Calculated properties

At the EAM (force field) level, AgCu4Al5 (space group Cm) (remark: doubtful: it relaxed to a cell whose proportions differ from the given one's by over 8%) shows a unit cell volume (Z = 2) of 316.1 Å³.